Simulation summary

| Compound | Space group | System | Functional | Remark | Lowest energy found relative to the nearest-neighbour configuration for defects 4.54 Å apart in charge state -4 [eV] |
|---|---|---|---|---|---|
| monoclinic HfO2 | P21/c | Ti on Hf's site next to a vacancy of Hf | r2SCAN meta-GGA | Ti_Hf–v_Hf(-4) may not be converged; Ti_Hf–v_Hf can rearrange into a lower defect | 0.53 |